| crystal | symmetry | method | unit-cell volume [Å³] | number of atoms in the cell |
|---|---|---|---|---|
| YMnAl | Imma, No. 74 | DFT-r2SCAN | 241.8 | 12 |